SrNiH6 [R-3m, rhombohedral]
functional: r2SCAN meta-GGA
cell volume V (hexagonal axes, 24 atoms): 224.7 Å³
volume per atom: 9.361 Å³

YNaSTe [R3m, rhombohedral]
functional: r2SCAN meta-GGA
cell volume V (hexagonal axes, 12 atoms): 333.3 Å³

ZrCoBi [F-43m]
functional: DFT (PBE)
cell volume V: 241.1 Å³
number of atoms in the cell: 12

Li2PdC2 [P-3m1, trigonal]
functional: DFT (PBE)
cell volume V (Z = 1): 67.24 Å³

Sr2Sn4Sb3As [Cm, monoclinic]
functional: r2SCAN meta-GGA
cell volume V: 632.2 Å³
number of formula units Z: 2

GST124 [I-4m2, tetragonal]
functional: LAK
cell volume V: 475.3 Å³
number of formula units Z: 2
volume per atom: 33.95 Å³

InPS4 [I-4]
functional: r2SCAN+rVV10
cell volume V (12 atoms): 288.5 Å³

W3B2 [P4/mbm, tetragonal]
functional: DFT-LDA
cell volume V: 112.5 Å³
number of atoms in the cell: 10